| Crystal | Functional | W_sep [J/m2] | Minimum interfacial distance [angstrom] | Interface dipole potential [eV] |
|---|---|---|---|---|
| film of hexagonal MoS2 (0001) on RbI (100) | r2SCAN+rVV10 | 0.228 | 3.58 | 0.168 |